With r2SCAN with independent particles and r2SCAN's gap, at long wavelengths, we obtain for YAG (YAG) (with r2SCAN cell and atomic positions) an index of refraction (n) of 1.85 and a refractive index anisotropy (Δn) of 0.000. In experiments on Y3Al5O12 (Ia-3d), the refractive index is 1.82 (garnet, transparent region). With revPBE+D3, we obtain for zinc-blende copper(I) chloride in F-43m, no. 216 (remark: of the electrons alone, at long wavelengths) an index of refraction (n) of 2.24 and a refractive index anisotropy (Δn) of 0.000. Experimentally, it has a refractive index of 1.93 (cubic).